{"formula": "Ni5Pt6As", "sg": "Immm", "xc": "r2SCAN meta-GGA", "Drude plasma frequency [eV]": 3.98, "root mean square (RMS) electron velocity on the Fermi surface [×10⁵ m/s]": 3.06, "resistivity–mean free path product (ρλ) [×10⁻¹⁶ Ω m²]": 12.6, "min. plasma freq. [eV]": 3.69, "max. plasma freq. [eV]": 4.43, "ρ_0λ along the best axis [×10⁻¹⁶ Ω m²]": 11.7}
{"formula": "CeGeOSe2", "sg": "P21/m", "xc": "r2SCAN meta-GGA", "zz component of the Ge electric-field-gradient tensor in its principal axis system [×10²¹ V/m²]": -0.93, "quadrupole asymmetry parameter for germanium": 0.08, "magnitude of the Ge quadrupole coupling constant [MHz]": 4.39, "frequency of the uppermost Ge NQR line [MHz]": 0.732, "zz component of the O electric-field-gradient tensor in its principal axis system [×10²¹ V/m²]": 0.75, "quadrupole asymmetry parameter for oxygen": 0.22}
{"formula": "ordered Ba0.5Sr0.5SeO3", "sg": "R-3", "xc": "r2SCAN meta-GGA", "hole eff. mass (ab plane) [m₀]": 5.4, "m_h* (∥ c) [m₀]": 1.2}
{"formula": "UPu2Cl8", "sg": "C2/m", "xc": "r2SCAN+rVV10", "net spin moment [μ_B/atom]": 0.73}
{"formula": "Hf9W4As", "sg": "P63/mmc", "xc": "r2SCAN meta-GGA", "mass density [g/cm^3]": 14.17, "signed distance to the hull of all other phases (positive above) [meV/atom]": -3, "E_coh [eV/atom]": 6.85, "DOS(E_F) [per eV per atom]": 0.55}
{"formula": "LiBiSeS", "sg": "R3m", "xc": "HSE06 hybrid DFT", "calculated band gap [eV]": 1.81}
{"formula": "FeCo", "sg": "R-3m", "xc": "r2SCAN with spin-orbit coupling, self-consistent", "self-consistent r2SCAN magnetocrystalline anisotropy constant K [MJ/m³]": -1.80, "magnetocrystalline anisotropy energy (MAE) per magnetic atom from self-consistent r²SCAN calculations [meV]": -0.130}
{"formula": "Fr2PbBr2Cl2", "sg": "I4/mmm", "xc": "r2SCAN+rVV10", "modulus of rigidity [GPa]": 6.8, "elastic modulus (E) [GPa]": 18.1, "ν": 0.34, "mass density [g/cm^3]": 5.10, "bulk modulus [GPa]": 18.9, "A^U": 5.0}
{"formula": "monoclinic Ga2S3", "sg": "Cc", "xc": "r2SCAN meta-GGA", "remark": "signs depend on the cell's orientation", "piezo constant e11 [C/m2]": -0.19, "piezo constant e12 [C/m2]": 0.13, "piezo constant e13 [C/m2]": 0.07, "piezo constant e15 [C/m2]": -0.08, "piezo constant e24 [C/m2]": 0.05, "piezo constant e26 [C/m2]": 0.07}
{"formula": "majindeite (Mg2Mo3O8)", "xc": "r2SCAN+U", "Pugh's ductility index (B/G)": 2.11, "speed of longitudinal sound waves [km/s]": 7.34, "transverse sound velocity [km/s]": 3.95, "average speed of sound [km/s]": 4.41, "Debye temperature (Θ_D) [K]": 591, "κ_ph,min [W m-1 K-1]": 1.7}
{"formula": "Y3ScSb2", "sg": "Ibam", "xc": "r2SCAN+rVV10", "resistivity × MFP, worst axis [×10⁻¹⁶ Ω m²]": 75.5, "transport spin polarisation [%]": 8}
{"formula": "P6/mmm YSi2(10-10) on P21/c La2SiO5(10-1)", "xc": "r2SCAN+rVV10", "remark": "this method failed a lab check: work of separation", "work of interfacial separation [J m⁻²]": 0.808}
{"formula": "Ca2Cr2O5", "sg": "Ima2", "case": "T = 300 K", "xc": "r2SCAN+U", "force from third-order IFCs as % of that from second-order IFCs at classical thermal displacements": 15, "percent 4-phonon contribution to τ⁻¹ of heat-carrying phonons": 13, "coherence contribution to lattice thermal conductivity in percent": 20}
{"formula": "Y6Co2Ru", "sg": "Immm", "case": "99Ru Mössbauer resonance", "xc": "r2SCAN meta-GGA", "mean IS (vs. metallic Ru) [mm/s]": -0.05}
{"formula": "Y2ZrO5", "sg": "Pnma", "xc": "r2SCAN meta-GGA", "compression modulus [GPa]": 154}
{"formula": "ordered LaBr2.5Cl0.5", "sg": "Pm", "xc": "r2SCAN+rVV10", "heat of formation [eV/atom]": -2.39}
{"formula": "zinc-blende gallium monoarsenide", "case": "B replacing Ga complexed with Te replacing As (B_{Ga}–Te_{As})", "xc": "HSE06 hybrid DFT", "binding energy of the complex (Fermi level at the valence band maximum, > 0 is attractive) [eV]": 0.01, "binding energy of the complex (Fermi level in the middle of the gap, > 0 is attractive) [eV]": 0.01, "binding energy of the complex (Fermi level at the conduction band minimum, > 0 is attractive) [eV]": 0.01, "binding energy of the complex (neutral defects, > 0 is attractive) [eV]": 0.01}
{"formula": "Rb3TlNa2Li2Te4", "sg": "Fmm2", "xc": "SCAN", "remark": "doubtful: it includes the strain energy of another functional's geometry", "heat of formation [eV/atom]": -1.04}
{"formula": "AsTeSe3", "sg": "P21/m", "xc": "r2SCAN with spin–orbit coupling", "remark": "The undoped crystal's own electrons and holes change the coefficient by 10 μV/K or more up to 10²¹ per cm³ at 300 K, up to 10²¹ at 600 K and up to 10²¹ at 900 K, and the second set's often at heavier doping and lower temperature too. Those values, of which some even have their sign reversed, hang on the overlap, and on giving electrons and holes the same relaxation time. r2SCAN can close a real gap. HSE06 gives these bands no gap", "intrinsic thermopower at 300 K with a scattering rate proportional to the density of states [μV K⁻¹]": 2, "intrinsic thermopower at 600 K with a scattering rate proportional to the density of states [μV K⁻¹]": 9, "intrinsic thermopower at 900 K with a scattering rate proportional to the density of states [μV K⁻¹]": 11}
{"formula": "ZnMgSe (Zn fraction 0.5625)/HgZnSe (Hg fraction 0.625) heterostructure, coherently strained to (001)-oriented InP", "xc": "HSE06 with spin–orbit coupling", "conduction band offset E_c(second layer) − E_c(first layer) [eV]": -1.479, "valence band offset E_v(first layer) − E_v(second layer) [eV]": -0.658, "calculated band gap of the first layer [eV]": 2.645, "calculated band gap of the second layer [eV]": 0.507}
{"formula": "InSbS4", "sg": "P2/m", "xc": "HSE06 with spin–orbit coupling", "undoped Seebeck coefficient at 600 K [μV K⁻¹]": -208, "undoped Seebeck coefficient at 900 K [μV K⁻¹]": -251}
{"formula": "AgNi on amorphous HfO2", "xc": "r2SCAN meta-GGA", "remark": "a learned potential made the glass; this method failed a lab check: effective work function on HfO₂", "gate electrode EWF [eV]": 4.08}
{"formula": "rock-salt europium sulphide", "xc": "r2SCAN0", "calculated lowest direct bandgap [eV]": 1.97}
{"formula": "Na2GeS3", "sg": "P21/c", "xc": "r2SCAN meta-GGA", "heat of formation [eV/atom]": -1.00}